Calculated properties

Br1 H1 Se1 Sr1 (space group C2/m) was studied in r2SCAN+rVV10, where its electron mass (at 5° from the normal to the ab plane) equals 0.51 m_e, its electron mass (at 5° from a) equals 0.69 m_e and its electron mass (along b) equals 0.70 m_e.
Within r2SCAN+rVV10, silicon(IV) selenide (space group P21/c) (temp. 300 K) is found to have a frequency below which heat is carried in 100 nm grains (50%) of 43 cm-1 and a frequency below which heat is carried in 100 nm grains (90%) of 160 cm-1.
Within r²SCAN, Pt3 Sb2 (space group Ibam) is found to have a nearest neighbours (Pt–Sb) of 2.59 Å.
La3Ga4Al7 (space group C2/m) was studied in r²SCAN, where its unscreened plasma energy of free electrons equals 3.63 eV, its least unscreened plasma energy over polarisations equals 3.31 eV, its lowest plasmon equals 13.71 eV, its plasmonic quality −ε1/ε2 at 633 nm equals 0.26, its sunlight absorbed by an opaque piece equals 33 % and its daylight through a 10 nm film equals 16 %.
LuCoGa5 (space group P4/mmm) (-1.6% uniaxial strain along [110]) was studied in MACE-MPA-0 (machine-learned potential), where its energy relative to the unstrained cell equals 1.638 meV/atom and its uniaxial stress, positive in tension equals -1.961 GPa.
Cd1 S4 Te2 Zn5 (space group Cm) was studied in Stillinger-Weber (force field), where its lowest optical phonon at the zone centre (negative if imaginary) equals 74.65 cm⁻¹.
Within r2SCAN+rVV10, β-stannous selenide is found to have an energy above hull of 20 meV/atom, a cohesive energy of 3.54 eV/atom, a density of 6.21 g/cm³ and a formation energy with spin-orbit coupling of -0.448 eV/atom. In the lab, it shows a formation enthalpy of -94.5 kJ/mol (β, 298 K). In the lab, SnSe (Pnma) shows a cohesive energy of 619 kJ/mol (heats of formation) and a density of 6.179 g/cm³ (273 K).
Ag2 Rh1 S6 V2 (space group P-1) was studied in r2SCAN shifted to the HSE06 gap, where its calculated onset above band gap equals 0.09 eV, its onset of direct absorption at 10 per μm equals 2.22 eV, its direct absorption at 589 nm equals 2.7 per μm and its efficiency of an ideal solar cell 0.5 μm thick by direct absorption equals 25.4 %.
InSbSSe2 (space group P3m1) was studied in rev-vdW-DF2, where its formation energy equals -0.43 eV per atom.
Within HSE06+D3(BJ), C26H8Br2F14N2O4 (space group P-1) is found to have a calculated band gap of 2.51 eV.
Cr1 F6 O2 Sb1 (space group P-1) was studied in r2SCAN+U+rVV10, where its gap slope with pressure equals -0.9 meV/GPa, its calculated gap slope with log volume equals 0.02 eV, its calculated least direct gap slope with log volume equals -0.05 eV, its log moment slope with log volume equals -0.10 and its hydrostatic bulk modulus equals 21.5 GPa.
Within r2SCAN+rVV10, As1 Au1 Ca2 (space group Amm2) (remark: metallic, and in good metals electrons carry most of the heat) is found to have a bulk over shear modulus of 2.04, a longitudinal sound speed of 3.98 km/s, a transverse sound speed of 2.16 km/s, a mean sound speed of 2.41 km/s, a Debye temperature of 248 K and a minimum lattice thermal conductivity of 0.55 W/(m K).
Within r2SCAN+rVV10, CsCuThSe3 (space group Cmcm) is found to have a field gradient Vzz (Cs) of 4.78 ×10²¹ V/m², a field gradient's asymmetry (Cs) of 0.95, a quadrupole coupling size (Cs) of 0.397 MHz, a highest NQR line (Cs) of 0.077 MHz, a field gradient Vzz (Cu) of 0.34 ×10²¹ V/m² and a field gradient's asymmetry (Cu) of 0.32.
Mg5 Se4 Te1 (space group I-4m2) was studied in HSEsol, where its calculated band gap equals 2.72 eV.
Within HSE06, Cl6 In1 Sc1 Sn1 (space group P312) is found to have a calculated least direct gap of 3.72 eV, a calculated band gap with spin-orbit coupling of 3.55 eV and a calculated least direct gap with spin-orbit coupling of 3.68 eV.
Within r2SCAN+U, orthorhombic EuNiO3 perovskite is found to have a mean Bader basin volume (Eu) of 14.3 Å³, a mean Bader basin volume (Ni) of 7.2 Å³ and a mean Bader basin volume (O) of 10.9 Å³.
Within a thermal average over PBEsol's bands (fitted to HSE06's), ditin trioxide (space group R-3) is found to have a holes' conductivity mass on HSE06's bands of 0.752 mₑ.
Ca2Br3Cl (space group C2/m) was studied in r2SCAN+rVV10, where its exfoliation energy equals 9.7 meV/Å², its exfoliation energy equals 49 meV/atom, its layer ionisation energy equals 8.03 eV, its layer electron affinity equals 2.39 eV and its layer thickness between outermost nuclei equals 3.40 Å.
Ba1 O1 Pb3 Sb2 (space group I4mm) was studied in TASK, where its calculated band gap equals 0.56 eV.
Within r2SCAN with HSE06 band edges, Al on Hf's site in Hf3ZrO8 (space group P1) (site 1a at 0 0 0) (remark: further charges may be stable) is found to have a zero phonon line (electron capture at charge 0) of 4.73 eV, a relaxation energy (electron capture at charge 0) of 1.34 eV, a mean phonon energy (electron capture at charge 0) of 54 meV, a lower bound on the Huang Rhys factor (electron capture at charge 0) of 24.8, a classical barrier to nonradiative capture (electron capture at charge 0) of 2.15 eV and an emission peak if radiative (electron capture at charge 0) of 3.39 eV.
Within r2SCAN+U, Co1 O6 Sb1 Sr2 (space group P21/c) is found to have a distance to the next valence band of its spin of 0.04 eV.
Within r2SCAN+rVV10, Se3 Sn1 Sr2 (space group C2/c) is found to have an elastic constant (C44) of 15.6 GPa, an elastic constant (C55) of 38.8 GPa, an elastic constant (C66) of 14.0 GPa, an elastic constant (C15) of -15.5 GPa, an elastic constant (C25) of -0.3 GPa and an elastic constant (C35) of 14.5 GPa.
As1 Gd2 O8 V1 (space group I-4m2) was studied in r²SCAN, where its energy above hull equals 0.0 meV/atom, its cohesive energy equals 6.10 eV/atom and its density equals 5.76 g/cm³.
P2 Pb3 S8 (space group P213) was studied in r2SCAN+rVV10, where its electron effective mass equals 2.20 electron masses.